{"compound": "Sr2Al2O5", "space_group": "Ima2", "method": "an estimate of Ce³⁺'s light (r2SCAN+U ΔSCF and a learned potential's force constants, scaled to measurement)", "estimated energy of Ce³⁺'s 5d-4f emission [eV]": 2.65}
{"compound": "YPO4(110)/BaSe(100) interface", "method": "r2SCAN+rVV10 with HSE06 band edges", "valence offset (film less substrate) [eV]": -3.23, "conduction offset (film less substrate) [eV]": 1.97}
{"compound": "Hf4Cr4Si7", "space_group": "I4/mmm", "method": "r²SCAN", "states at the Fermi level per eV per atom of its element (Hf 5d)": 0.60, "states at the Fermi level per eV per atom of its element (Cr 3d)": 0.87, "states at the Fermi level per eV per atom of its element (Si 3p)": 0.12}
{"compound": "Pb3ZnCa5", "space_group": "P63/mcm", "method": "r²SCAN", "theoretical band gap with spin-orbit coupling [eV]": 0.00}
{"compound": "MoCeN3", "space_group": "Pnma", "method": "r²SCAN", "mean Bader basin volume (Ce) [Å³]": 15.8, "mean Bader basin volume (Mo) [Å³]": 9.5, "mean Bader basin volume (N) [Å³]": 11.7}
{"compound": "Al4Au3MgCa2", "space_group": "P-4m2", "method": "r²SCAN", "colour CIELAB (L*)": 81, "colour CIELAB (a*)": 3, "colour CIELAB (b*)": 13, "colour CIELAB (C*)": 14}
{"compound": "Co4MnGd", "space_group": "F-43m", "method": "LDA+U", "remark": "not the ground state", "net magnetic moment [μB per atom]": 2.43}
{"compound": "CsTcH2F8", "space_group": "P-1", "method": "r2SCAN shifted to the HSE06 gap", "theoretical onset above band gap [eV]": 0.03, "onset of direct absorption at 10 per μm [eV]": 5.68, "direct absorption at 589 nm [per μm]": 0.00, "efficiency of an ideal solar cell 0.5 μm thick by direct absorption [%]": 3.4}
{"compound": "TaAg2LaBa2O8", "space_group": "P4/mmm", "method": "r²SCAN", "mean Bader basin volume (Ag) [Å³]": 14.3, "mean Bader basin volume (Ba) [Å³]": 23.4, "mean Bader basin volume (La) [Å³]": 17.4, "mean Bader basin volume (Ta) [Å³]": 9.2, "mean Bader basin volume (O) [Å³]": 13.1}
{"compound": "Au3Y3Sb4", "space_group": "I-43d", "system": "mobile holes (h⁺)", "method": "HSE06 + spin-orbit coupling", "Seebeck coefficient at 300 K (doping 1e+18 per cm³) [μV/K]": 609, "Seebeck coefficient at 300 K (doping 1e+19 per cm³) [μV/K]": 412, "Seebeck coefficient at 300 K (doping 1e+20 per cm³) [μV/K]": 224, "Seebeck coefficient at 300 K (doping 1e+21 per cm³) [μV/K]": 82}
{"compound": "InPdHf", "space_group": "P-62m", "method": "r²SCAN", "elastic constant (C11) [GPa]": 224, "elastic constant (C12) [GPa]": 103, "elastic constant (C13) [GPa]": 119, "elastic constant (C33) [GPa]": 155, "elastic constant (C44) [GPa]": 85.4}
{"compound": "CdPd4Sc3", "space_group": "R-3m", "method": "r²SCAN", "mean interband ε2 from 800 to 2500 nm": 25}